Calculated properties

| compound | symmetry | functional | remark | result |
|---|---|---|---|---|
| Ti$_5$K$_2$Te$_8$ | P2/m, monoclinic | r2SCAN | the magnetic order is undecided | highest magnetic moment on any atom 1.23 μ_B; saturation magnetic polarisation J$_s$ 0.16 T; magnitude of the spin polarization at the Fermi level 100 %; magnetic energy difference ΔE = E$_{other}$ − E$_{FM}$ (lowest-energy other order) 0.0 meV per magnetic atom |
| W$_2$FeYO$_8$ | P$\bar{1}$, triclinic | r²SCAN+U | the magnetic order is undecided | highest magnetic moment on any atom 3.40 μ_B; saturation magnetic polarisation J$_s$ 0.25 T; magnetic energy difference ΔE = E$_{other}$ − E$_{FM}$ (lowest-energy other order) -1 meV per magnetic atom |
| vanadium disulfide | R3m, rhombohedral | r²SCAN+rVV10 | the magnetic order is undecided | highest magnetic moment on any atom 0.91 μ_B; saturation magnetic polarisation J$_s$ 0.22 T; magnitude of the spin polarization at the Fermi level 37 %; magnetic energy difference ΔE = E$_{other}$ − E$_{FM}$ (lowest-energy other order) -1 meV per magnetic atom |
| VRuTi$_8$Na$_2$O$_{22}$ | P1, triclinic | r²SCAN+U | - | highest magnetic moment on any atom 1.24 μ_B; saturation magnetic polarisation J$_s$ 0.00 T; magnetic energy difference ΔE = E$_{other}$ − E$_{FM}$ (lowest-energy other order) -69 meV per magnetic atom |
| FeCo2Rh3 | Cmmm | r2SCAN | - | highest magnetic moment on any atom 3.40 μ_B; saturation magnetic polarisation J$_s$ 1.61 T; magnitude of the spin polarization at the Fermi level 75 %; magnetic energy difference ΔE = E$_{other}$ − E$_{FM}$ (lowest-energy other order) 117 meV per magnetic atom |
| NbV2O6 | P1 | r²SCAN+U | - | highest magnetic moment on any atom 1.45 μ_B; saturation magnetic polarisation J$_s$ 0.00 T; magnetic energy difference ΔE = E$_{other}$ − E$_{FM}$ (lowest-energy other order) -4 meV per magnetic atom |
| AlVB | Cmcm, orthorhombic | r2SCAN | the magnetic order is undecided | highest magnetic moment on any atom 0.20 μ_B; saturation magnetic polarisation J$_s$ 0.09 T; magnitude of the spin polarization at the Fermi level 30 %; magnetic energy difference ΔE = E$_{other}$ − E$_{FM}$ (lowest-energy other order) 0.0 meV per magnetic atom |
| Ca2Nd2Mn2O9 | P321 | HSE06 | 4f moments left out; the magnetic order is undecided | highest magnetic moment on any atom 2.52 μ_B; magnetic energy difference ΔE = E$_{other}$ − E$_{FM}$ (lowest-energy other order) -3 meV per magnetic atom |
| PdSi$_{15}$C$_{16}$ | Cm, monoclinic | r2SCAN | - | highest magnetic moment on any atom 0.40 μ_B; saturation magnetic polarisation J$_s$ 0.00 T; magnetic energy difference ΔE = E$_{other}$ − E$_{FM}$ (lowest-energy other order) -17 meV per magnetic atom |
| Ca7GaNb8F48 | P-1 | r2SCAN | the magnetic order is undecided | highest magnetic moment on any atom 0.46 μ_B; saturation magnetic polarisation J$_s$ 0.07 T; magnitude of the spin polarization at the Fermi level 100 %; magnetic energy difference ΔE = E$_{other}$ − E$_{FM}$ (lowest-energy other order) 1 meV per magnetic atom |
| Ca$_5$CAs$_2$ | Cmcm, orthorhombic | r2SCAN | the magnetic order is undecided | highest magnetic moment on any atom 0.06 μ_B; saturation magnetic polarisation J$_s$ 0.01 T; magnitude of the spin polarization at the Fermi level 8 % |
| Sn$_2$Co$_2$ThY | P4/nmm, tetragonal | r2SCAN | - | highest magnetic moment on any atom 1.51 μ_B; saturation magnetic polarisation J$_s$ 0.00 T; magnitude of the spin polarization at the Fermi level 0.00 %; magnetic energy difference ΔE = E$_{other}$ − E$_{FM}$ (lowest-energy other order) -5 meV per magnetic atom |
| Ta$_4$Cu$_2$NaO$_{12}$ | P$\bar{4}$m2, tetragonal | r2SCAN | - | highest magnetic moment on any atom 0.56 μ_B; saturation magnetic polarisation J$_s$ 0.05 T; magnitude of the spin polarization at the Fermi level 100 %; magnetic energy difference ΔE = E$_{other}$ − E$_{FM}$ (lowest-energy other order) 9 meV per magnetic atom |
| Co$_2$U | Fd$\bar{3}$m, cubic | r2SCAN | - | highest magnetic moment on any atom 1.37 μ_B; saturation magnetic polarisation J$_s$ 0.23 T; magnitude of the spin polarization at the Fermi level 20 %; magnetic energy difference ΔE = E$_{other}$ − E$_{FM}$ (lowest-energy other order) 70 meV per magnetic atom |
| Cu$_3$RuMnAs | P3m1, trigonal | r2SCAN | - | highest magnetic moment on any atom 3.81 μ_B; saturation magnetic polarisation J$_s$ 0.63 T; magnitude of the spin polarization at the Fermi level 3 %; magnetic energy difference ΔE = E$_{other}$ − E$_{FM}$ (lowest-energy other order) 6 meV per magnetic atom |
| Sc6ReO12 | R-3 | r2SCAN | the magnetic order is undecided | highest magnetic moment on any atom 0.45 μ_B; saturation magnetic polarisation J$_s$ 0.05 T; magnetic energy difference ΔE = E$_{other}$ − E$_{FM}$ (lowest-energy other order) 0.0 meV per magnetic atom |